Simulation summary

CsTi4Sb12 (Im-3) | DFT-r2SCAN | unit-cell volume (34 atoms): 971.4 Å³
cobalt monosilicide (CoSi) (Fm3̄m) | DFT-PBEsol | volume of the conventional unit cell (8 atoms): 98.79 Å³
GeSi₂C₂Sn (I4̄m2) | DFT-PBEsol | volume of the conventional unit cell: 183.6 Å³ | number of formula units Z: 2
K2Ac3Te4 (P-3m1) | DFT-r2SCAN | unit cell volume (9 atoms): 399.4 Å³
Ag₂InSeS₂ (Cc) | DFT-r2SCAN | volume of the unit cell: 598.5 Å³ | number of formula units Z: 4
Rb2Tl2CdF6 (C2/m) | DFT-r2SCAN | volume of the conventional unit cell: 483.1 Å³ | number of formula units Z: 2
TiIr₂ (Cmmm) | DFT-r2SCAN | unit cell volume: 174.9 Å³ | number of formula units Z: 4
VMo₂CrN₄ (P6̄m2) | DFT (LDA) | cell volume V (8 atoms): 70.41 Å³ | volume per atom: 8.801 Å³
Cd3SSe2 (Cmc21) | Stillinger-Weber (force field) | volume of the conventional unit cell: 640.8 Å³ | number of formula units Z: 4
ZrTiTa2Hf4Ge4 (Pmm2) | MACE-MPA-0 (machine-learned potential) | conventional cell volume: 222.1 Å³ | number of atoms in the cell: 12 | volume per atom: 18.51 Å³
Rh₂PtInB (P4/mmm) | DFT-PBEsol | conventional cell volume (5 atoms): 70.17 Å³ | volume per atom: 14.03 Å³
B3 beryllium sulfide | DFT-HSE06 | unit cell volume: 114.4 Å³ | number of atoms in the cell: 8
Ga₂O₂NCl₅ (P1̄) | r2SCAN+rVV10 | cell volume V (Z = 2): 494.0 Å³ | volume per atom: 24.70 Å³
Zr3Cd4 (I4/mmm) | DFT-r2SCAN | unit cell volume: 301.6 Å³ | number of atoms in the cell: 14
Ti₆HfNb₂In₃ (Cmmm) | MACE-MPA-0 (machine-learned potential) | volume of the conventional unit cell: 452.5 Å³ | number of formula units Z: 2
CuInSnGeO₆ (R3) | DFT-r2SCAN | unit-cell volume (hexagonal axes): 345.8 Å³ | number of atoms in the cell: 30
IrRh3Cu (Cm) | r2SCAN+D3(BJ) | conventional cell volume (Z = 2): 132.6 Å³
Ti₆Nb₄CoPd (I4/mmm) | DFT-r2SCAN | volume of the conventional unit cell (24 atoms): 391.4 Å³
BaSr₂Al₃Si₃H₃ (R3) | DFT (LDA) | unit-cell volume (hexagonal axes): 668.3 Å³ | number of atoms in the cell: 36
Ca2LaGaN (P4/mmm) | HISS | unit cell volume (Z = 1): 120.4 Å³ | volume per atom: 24.08 Å³
ordered Cd₀.₇₅Zn₀.₂₅O (P4̄3m) | DFT-PBEsol | unit cell volume (8 atoms): 119.1 Å³
Ag2AlGaTe4 (Pc) | DFT-HSE06 | unit cell volume: 493.3 Å³ | number of formula units Z: 2
ZnB12O14(OH)10 (P21/c) | rev-vdW-DF2 | cell volume (94 atoms): 839.4 Å³ | volume per atom: 8.930 Å³
Zr₄FeCo (I422) | DFT-PBEsol | unit cell volume (Z = 2): 214.5 Å³